Simulation summary

r²SCAN+rVV10 gives C$_{4}$H$_{8}$Br$_{2}$CdN$_{8}$ (P2$_{1}$/c) a stiffness coefficient c$_{46}$ of -5.4 GPa.
r²SCAN+U predicts that Cu$_{2}$Co(AsO$_{4}$)$_{2}$ (P$\bar{1}$) has a stiffness coefficient c$_{11}$ of 152 GPa, a stiffness coefficient c$_{12}$ of 58.2 GPa, a stiffness coefficient c$_{13}$ of 60.5 GPa, a stiffness coefficient c$_{22}$ of 103 GPa, a stiffness coefficient c$_{23}$ of 49.4 GPa and a stiffness coefficient c$_{33}$ of 172 GPa.
r²SCAN+rVV10 predicts that C$_{12}$H$_{16}$CoN$_{6}$O$_{2}$S$_{2}$ (P$\bar{1}$) has a stiffness coefficient c$_{45}$ of 2.1 GPa, a stiffness coefficient c$_{46}$ of 2.2 GPa and a stiffness coefficient c$_{56}$ of 3.1 GPa.
r2SCAN gives La$_{2}$AgInS$_{5}$ (Cmc2$_{1}$) a stiffness coefficient c$_{44}$ of 22.2 GPa, a stiffness coefficient c$_{55}$ of 27.2 GPa and a stiffness coefficient c$_{66}$ of 26.7 GPa.